DFT results

Mo₃Rh₂Ni (space group P-6m2) by HSE06 hybrid DFT → min. optical phonon freq. at Γ (imag. as negative) 68.91 cm^-1
MgB₂C₂ (space group Pnnm), under an applied pressure of 10 GPa by r2SCAN meta-GGA → min. optical phonon freq. at Γ (imag. as negative) 170.1 cm^-1, average κL at 300 K 62.66 W m-1 K-1, isotropic average of the lattice thermal conductivity tensor at 300 K in the absence of isotopic disorder 71.73 W m-1 K-1
MgAl₃O (space group Pm-3m) by MACE-MPA-0 (machine-learned potential) → min. optical phonon freq. at Γ (imag. as negative) -113.3 cm^-1
SrSnF₆ (space group R-3) by HSE06 hybrid DFT → min. optical phonon freq. at Γ (imag. as negative) 22.29 cm^-1